[DFT-r2SCAN] NiSnTe (Pca2_1): nearest neighbours (Ni–Te) = 2.57 Å, nearest neighbours (Ni–Sn) = 2.62 Å
[r²SCAN+rVV10] Sr2AgAu3Bi4 (P-4m2): unscreened plasma energy of free electrons = 3.85 eV, least unscreened plasma energy over polarisations = 2.45 eV, lowest plasmon = 11.21 eV, sunlight absorbed by an opaque piece = 48 %, daylight through a 10 nm film = 25 %, width of hyperbolic range = 0.00 eV
[DFT-r2SCAN] Ni5GaS (P4/mmm): colour CIELAB (L*) = 83, colour CIELAB (a*) = -2, colour CIELAB (b*) = 7, colour CIELAB (C*) = 7
[DFT-r2SCAN] PrPtSn (P-62m): density = 10.77 g/cm³, energy above competing phases = -99 meV/atom, states at Fermi level = 0.29 per eV per atom
[r²SCAN+rVV10] C6H2O2F4 (P2_1/c): elastic constant (C44) = 10.8 GPa, elastic constant (C55) = 16.1 GPa, elastic constant (C66) = 8.1 GPa, elastic constant (C15) = 18.2 GPa, elastic constant (C25) = 1.8 GPa, elastic constant (C35) = 10.7 GPa
[r²SCAN+U] Y2Mo2O7 (I4_1/a): site moments (Mo) = 1.15 μB
[r²SCAN with spin–orbit coupling] Cu2ZnSnS4 (Pmn21), electrons (remark: The undoped crystal's own electrons and holes change the coefficient by 10 μV/K or more up to 10¹⁸ per cm³ at 600 K and up to 10¹⁹ at 900 K, and the second set's often at heavier doping and lower temperature too. Those values hang on the gap, and on giving electrons and holes the same relaxation time. r2SCAN usually makes a gap too narrow. HSE06 gives these bands a gap of 1.22 eV): highest power factor over relaxation time (with a coefficient of at least 100 microvolt per K, 600 K) = 3.7 ×10¹⁰ W/(m K² s), highest power factor over relaxation time (with a coefficient of at least 100 microvolt per K, 900 K) = 15 ×10¹⁰ W/(m K² s)
[DFT-r2SCAN] Pd2AgGa2 (P4/mbm): interband ε2 (0.5 eV) = 26, interband ε2 (0.75 eV) = 18, interband ε2 (1 eV) = 21, interband ε2 (1.25 eV) = 18, interband ε2 (1.5 eV) = 15, interband ε2 (2 eV) = 16
[DFT-r2SCAN] spinel CdIn2O4 (Fd-3m), at 300 K: lattice thermal conductivity = 17 W/(m K), isotopically pure lattice thermal conductivity = 17 W/(m K), lattice thermal conductivity in 100 nm grains = 6.9 W/(m K), lattice thermal diffusivity = 6.8 mm²/s, isochoric heat capacity = 2.42 MJ/(m³ K), heat capacity weighted anharmonic linewidth percent of frequency = 1.4
[r²SCAN+U] FeVO4 (Imma): electron mass (along a) = 1.1 m_e, electron mass (along c) = 1.9 m_e, electron mass (along b) = 2.0 m_e
[DFT-r2SCAN] K12BaY13BiS25 (P1): computed band gap = 1.68 eV
[r²SCAN+rVV10] Cu2GeTe2Se (Cmc2_1): sunlight absorbed by an opaque piece = 63 %, daylight through a 10 nm film = 44 %, width of hyperbolic range = 0.00 eV, mean interband ε2 from 800 to 2500 nm = 10
[optPBE-vdW] La4SnSe3 (I4/mmm), (100) surface, 15.4 Å film: density of states within about 0.2 eV of the Fermi level = 0.530 states/eV per atom
[DFT-r2SCAN] Ba3Mg2Zn4 (C2/m): unscreened plasma energy of free electrons = 2.91 eV, least unscreened plasma energy over polarisations = 2.08 eV, lowest plasmon = 9.24 eV, plasmonic quality −ε1/ε2 at 633 nm = 0.92, sunlight absorbed by an opaque piece = 33 %, daylight through a 10 nm film = 42 %
[HSE06 with spin–orbit coupling] Li4WO5 (P-1), conduction electrons: Seebeck coefficient at 600 K (doping 1e+18 per cm³) = -789 μV/K, Seebeck coefficient at 600 K (doping 1e+19 per cm³) = -590 μV/K, Seebeck coefficient at 600 K (doping 1e+20 per cm³) = -392 μV/K, Seebeck coefficient at 600 K (doping 1e+21 per cm³) = -191 μV/K
[PET-OMAD-S (machine-learned potential)] CsRbSn2O3 (R-3m), -0.8% biaxial strain in the (10-10) plane: lowest optical phonon at the zone centre (negative if imaginary) = 49.97 cm⁻¹
[DFT-r2SCAN] Ti2TaRu3 (Cmmm): volume = 14.9 Å³ per atom
[r²SCAN+rVV10] RhZn2Ga (Cmme), (110) surface: work function = 4.71 eV
[r²SCAN with spin–orbit coupling] YGaTe3 (Ama2): valence spin splitting = 2 meV, valence spin splitting coefficient α = 0.14 eV Å, conduction spin splitting = 13 meV, conduction spin splitting coefficient α = 0.55 eV Å
[r²SCAN+rVV10 shifted to the HSE06 gap] Ga2Se2S (I41md): onset of direct absorption at 1 per μm = 2.95 eV, computed onset above band gap = 0.06 eV, onset of direct absorption at 10 per μm = 3.88 eV, direct absorption at 589 nm = 0.00 per μm, efficiency of an ideal solar cell 0.5 μm thick by direct absorption = 5.0 %
[N12-SX] W2S2SeTe (Cm), sheet, 1 layer (remark: doubtful): surface electron affinity = 3.62 eV
[DFT-r2SCAN] HgSO4 (Pmn2_1): mean on site force constant (Hg) = 108 N/m, mean on site force constant (S) = 1132 N/m, mean on site force constant (O) = 339 N/m
[HSE06+D3(BJ)] Ti2SiSbTe2 (P-4m2): volume = 19.0 Å³ per atom
[DFT-r2SCAN] defect chalcopyrite CdIn2Te4, In 3d, reference: indium, in space group 139: binding energy from the valence band top = 444.16 eV, binding energy shift = 0.26 eV, initial state part of the shift = -0.35 eV, screening part of the shift = 0.62 eV